First-principles data

| Crystal | Symmetry | System | Method | Remark | Result |
|---|---|---|---|---|---|
| orthorhombic AgBa3 | Immm, no. 71 | - | r²SCAN | - | interband contribution to ε_2 at 3 eV 6.2; interband contribution to ε_2 at 5 eV 2.6 |
| hexagonal PtSr2Si3 | P6/mmm, no. 191 | - | r²SCAN | - | interband ε_2 averaged over 800–2500 nm 22 |
| hexagonal AgH | P6_3mc, no. 186 | - | GW (G0W0@PBEsol) | - | computed electronic band gap 1.39 eV |
| monoclinic VRaLiF6 | C2, no. 5 | - | HSE | - | largest absolute integrated magnetization in any V atomic sphere 1.54 Bohr magnetons |
| tetragonal AlAuS2 | I-42d, no. 122 | - | r²SCAN | - | lowest ω_opt(Γ) (< 0 if imaginary) -50.48 cm^-1 |
| Sb2Te(0001) deposited on ScAl3(111) | - | - | r²SCAN+rVV10 | - | separation work 0.87 J/m²; shortest nearest-neighbour distance across the interface 2.79 angstrom; Φ(Sb2Te) − Φ(ScAl3) 0.09 eV |
| monoclinic Al2Zn4Ca3 | C2/m, no. 12 | - | r²SCAN | - | C44 38.1 GPa; C55 21.0 GPa; C66 41.5 GPa; C15 -14.3 GPa; C25 6.4 GPa; C35 -14.2 GPa |
| 1L-HfSe3/1L-HfSe2 | - | - | r²SCAN+rVV10 with HSE06 band edges | - | conduction-band edge of HfSe3 above that of HfSe2 0.115 eV |
| Ba2CuNpS5 | Cmc21 | - | r²SCAN+rVV10 | - | energy above the convex hull 56 meV atom⁻¹; E_coh 5.00 eV per atom; ρ_calc 5.36 g/cc; energy of formation including the spin-orbit interaction -1.793 eV per atom |
| monoclinic Ti4K2O9 | C2/m, no. 12 | - | r²SCAN | - | C44 59.9 GPa; C55 42.8 GPa; C66 25.1 GPa; C15 4.2 GPa; C25 3.5 GPa; C35 -32.5 GPa |
| Ce2Pt7Si4 | Pnma | - | r²SCAN | - | formation energy from the elements -1.07 eV per atom |
| CrCl2 | Pnnm | (100) surface, ending in Cl over Cr, from the bulk band edges | HSE | - | surface EA 3.71 eV |
| rhombohedral AlNiLa2O6 | R-3, no. 148 | - | LDA | - | magnetic moment per atom 0.10 Bohr magnetons per atom |
| HoMg(100) deposited on Y3Al5O12(100) | - | - | r²SCAN+rVV10 | - | shortest nearest-neighbour distance across the interface 2.10 angstrom; interfacial dipole energy 0.460 eV |
| orthorhombic SnTi3C | Cmcm, no. 63 | - | r²SCAN | - | unscreened intraband plasma energy 3.28 eV; minimum unscreened plasma energy over polarizations 2.11 eV; lowest plasmon energy ħω_pl 17.09 eV; solar absorptance at zero transmittance 49 %; visible transmittance T_vis at a film thickness of 10 nm 27 %; hyperbolic window width 0.00 eV |
| cubic ordered Mg0.25Zn0.75Ag | Im-3m, no. 229 | - | r²SCAN, from the Fermi surface | - | mean plasma energy ħω_p 8.74 eV |
| monoclinic Fe3La4C5 | C2/m, no. 12 | - | r²SCAN | - | smallest carbon–carbon separation d_min 1.35 angstrom; first-neighbor distance r(Fe–C) 1.87 angstrom; first-neighbor distance r(La–C) 2.54 angstrom |
| tetragonal Ga2Au2Ba | I4/mmm, no. 139 | +2.25% strain applied along the [001] axis | PET-OMat-S (machine-learned potential) | - | lowest ω_opt(Γ) (< 0 if imaginary) 51.01 cm^-1 |
| tetragonal TiMg3SrN4 | I4_1/a, no. 88 | Li-for-Sr substitution, at the allowed chemical potentials that minimize its formation energy | r²SCAN with HSE06 band edges | further charges may be stable | energy of formation for net charge 0 with the electron chemical potential at the VBM 2.63 eV; energy of formation for net charge -1 with the electron chemical potential at the VBM 3.09 eV |
| rhombohedral ZnCu3F7 | R3m, no. 160 | - | HSE | - | computed smallest valence-to-conduction band separation at the same k-point 0.49 eV |
| EuYbCu2Sb2 | P-3m1 | - | r²SCAN | - | spontaneous magnetization 0.58 T; Fermi-level spin polarization 68 % |
| monoclinic In5Cu2Ag | Cm, no. 8 | -2.4% biaxial strain parallel to (001) | rMS-RPBEl | doubtful: the k-mesh, or the interpolation on it, may be too coarse | D(E) averaged from about 0.2 eV below to about 0.2 eV above E_F 0.334 states/eV per atom |
| monoclinic In5Cu2Mg4 | P2/m, no. 10 | - | r²SCAN | - | C44 28.1 GPa; C55 22.6 GPa; C66 22.0 GPa; C15 -8.5 GPa; C25 2.7 GPa; C35 0.4 GPa |
| PrFeSi2 | Cmcm | - | r²SCAN | - | shear modulus of elasticity 70.4 GPa; elastic modulus 172 GPa; Poisson ratio 0.22; ρ_calc 5.81 g/cc; bulk modulus B 102 GPa; universal elastic anisotropy index 0.17 |
| rhombohedral FeGa2BiO6 | R3, no. 146 | - | LDA | not the ground state | maximum local spin moment 3.870 Bohr magnetons |
| trigonal V2Ga4O9 | P-3c1, no. 165 | 300 K | r²SCAN+U | - | frequency at 50% cumulative lattice thermal conductivity for 100 nm grains 99 cm^-1; frequency at 90% cumulative lattice thermal conductivity for 100 nm grains 232 cm^-1 |
| monoclinic CaSr2BaSe4 | P2/m, no. 10 | - | r²SCAN+rVV10 | - | EFG V_zz (Ba) -1.93 ×10²¹ V/m²; EFG asymmetry (Ba) 0.20; Ba quadrupolar coupling constant C_Q (absolute value) 11.0 MHz; highest nuclear quadrupole resonance frequency of barium 5.54 MHz; EFG V_zz (Ca) 0.27 ×10²¹ V/m²; EFG asymmetry (Ca) 0.36 |
| orthorhombic Zn2Hg4MgTe7 | Imm2, no. 44 | - | r²SCAN | - | formation energy from the elements -0.41 eV per atom |
| hexagonal AlTa4GeC2 | P-6m2, no. 187 | - | r²SCAN | - | Drude plasma frequency 4.56 eV; v_F,rms 6.03 ×10⁵ m/s; ρλ 15.4 ×10⁻¹⁶ Ω m²; min. plasma freq. 2.07 eV; largest intraband plasma frequency 5.39 eV; resistivity × MFP along the best axis 11.2 ×10⁻¹⁶ Ω m² |
| SrTiSn3 | P63/mmc | - | r²SCAN | - | g(E_F) 0.50 per eV per atom |
| Mg4In3Sn | Pmma | - | r²SCAN | - | ρλ figure of merit along the worst transport axis 12.4 ×10⁻¹⁶ Ω m² |
| Sr2PtO4 | Cmmm | - | GGA-PBEsol | doubtful | ε_s 10.8 |